First-principles data

Formula; Space group; Case; Theory; Remark; Result
NbCoRhCu; F-43m; -; r2SCAN meta-GGA; -; "mean-field estimate of the ordering temperature 284 K; asymptotic Curie temperature -455 K"
BaCr2O7; C2/c; (010) surface, ending in 2 O over 2 O and Cr2O2, from the bulk band edges; HSE06 hybrid DFT; -; surface EA 5.26 eV
BaNbSbO6; P-31c; -; r2SCAN meta-GGA; -; "average phonon frequency of the Ba atoms 86 cm^-1; average phonon frequency of the Nb atoms 240 cm^-1; average phonon frequency of the Sb atoms 229 cm^-1; average phonon frequency of the O atoms 438 cm^-1"
V4N2AsSb; P-6m2; -; DFT (PBEsol); -; average DOS within approximately ±0.2 eV of the Fermi level 0.867 states/eV per atom
C12H6Li2O4 (dilithium naphthalenedicarboxylate); P21/c; Cl_{O}, 4e Wyckoff site, (x, y, z) = (0.08, 0.04, 0.69); r2SCAN+rVV10 with HSE06 band edges; further charges may be stable; "ZPL (h⁺ capture at q = 0) 1.77 eV; reorganization energy for hole capture by the q = 0 defect 0.36 eV; average phonon energy for hole capture in charge state 0 138 meV; lower bound on the HR factor for hole capture at charge 0 2.6; classical activation energy for non-radiative capture of a hole by the defect with charge 0 1.39 eV; luminescence band maximum for radiative capture of a hole by the defect with charge 0 1.41 eV"
Sr3Al2Ge2; Immm; -; r2SCAN + spin-orbit coupling; The undoped crystal's own electrons and holes change the coefficient by 10 μV/K or more up to 10²¹ per cm³ at 300 K, up to 10²¹ at 600 K and up to 10²¹ at 900 K, and the second set's often at heavier doping and lower temperature too. Those values, of which some even have their sign reversed, hang on the overlap, and on giving electrons and holes the same relaxation time. r2SCAN can close a real gap. HSE06 gives these bands no gap; "intrinsic Seebeck coefficient at room temperature -2 μV K⁻¹; intrinsic Seebeck coefficient at 600 K -5 μV K⁻¹; intrinsic Seebeck coefficient at 900 K -8 μV K⁻¹"
MgMnPt2N; P4/mmm; -; DFT-LDA; "not the ground state; doubtful: it includes the strain energy of another functional's geometry"; ΔEf -0.15 eV/atom
cubic silver (100)/cubic lanthanum phosphide (100) stack, lattice match 2; -; -; r2SCAN+rVV10 with HSE06 band edges; this method failed a lab check: a barrier's change between two metals on one substrate; "n-type barrier height -0.512 eV; p-type barrier height 0.587 eV"
C10H8Br2N2Pd; C2/c; -; r2SCAN+rVV10; -; electron effective mass 4.10 m0
CuCmS2; P21/c; -; HSE06 hybrid DFT; -; "calculated direct band gap 2.19 eV; calculated band-gap energy (incl. SOC) 2.17 eV"
PbTiO3 (lead titanate); C2/c; Ni_{Ti}, 4e Wyckoff site, (x, y, z) = (0, 0.7, 0.25); r2SCAN with HSE06 band edges; further charges may be stable; "N_unpaired (q = +4) 0.00; N_unpaired (q = +2) 0.00; N_unpaired (q = 0) 0.00; N_unpaired (q = -1) 1; N_unpaired (q = -2) 2"
SrMgAu5; I-4m2; -; r2SCAN meta-GGA; -; "modulus of the magnesium nuclear quadrupole coupling e²Qq/h 6.02 MHz; highest Mg NQR frequency 1.80 MHz"
N (nitrogen); Cmcm; at 3 gigapascals; HSE06+D3; -; "longest N–X distance (X = first-shell neighbor) 1.101 Å; volume strain εV -26.31 %"
SrGa2Al3; C2/m; -; r2SCAN meta-GGA; -; "modulus of elasticity in shear 30.4 GPa; modulus of elasticity 77.8 GPa; Poisson's ratio 0.28; D_calc 4.11 g cm⁻³; bulk modulus of elasticity 58.6 GPa; universal anisotropy index A^U 1.3"
Sr2Rh2Br; P63/mmc; -; r2SCAN+rVV10; -; "unscreened intraband plasma energy 2.16 eV; lowest principal unscreened plasma frequency 0.36 eV; lowest plasmon energy 9.25 eV; solar absorptance αs (opaque) 60 %; T_vis of a 10 nm film 43 %; spectral extent of optical hyperbolicity 0.00 eV"
SrPd5As2; Immm; -; r2SCAN meta-GGA; -; "ε″ (interband, 3 eV) 9.3; ε″ (interband, 5 eV) 5.1"
SrCaS2; R-3m; -; r2SCAN and r2SCAN+rVV10; -; low-frequency dielectric constant 10.4
Pd2PtCu; Cmmm; -; r2SCAN meta-GGA; -; worst-axis ρ0λ 7.57 ×10⁻¹⁶ Ω m²
TaMnPd6; P4/mmm; -; r2SCAN meta-GGA; -; "Mn-projected spin moment magnitude from a calculation with spin-orbit coupling 4.29 μB; total spin moment (SOC included) 4.73 μB per formula unit"
UTaC2; R-3m; -; DFT (PBEsol); -; "D_calc 14.76 g cm⁻³; ΔE vs. competing phases -70 meV per atom; N(EF) 0.88 per eV per atom"
LaZn3As3; Pnma; Zn vacancy, site 4c at 0.43 0.25 0.96; r2SCAN with HSE06 band edges; -; "transition level ε(0/-) measured from the VBM 0.01 eV; transition level ε(0/-) measured down from the CBM 0.44 eV; transition level ε(-/2-) measured from the VBM 0.03 eV; transition level ε(-/2-) measured down from the CBM 0.42 eV"
GaAlP2; P-4m2; -; r2SCAN meta-GGA; -; electron effective mass 0.52 m0
Pm-3m BaZrO3(100), distorted by relaxation, on Fm-3m Ir(100); -; -; r2SCAN+rVV10; "it rests on a soft mode; an idealized interface; this method failed its lab check"; "inverse interfacial capacitance density in the static limit 0.8 m²/F; EOT increase with ions allowed to relax 0.3 Å"
Zn3Ti2O7; Cmc21; mobile electrons; HSE06 + spin-orbit coupling; -; "maximum S²σ/τ at room temperature 22 ×10¹⁰ W/(m K² s); maximum S²σ/τ at 600 K 45 ×10¹⁰ W/(m K² s); maximum S²σ/τ at 900 K 55 ×10¹⁰ W/(m K² s)"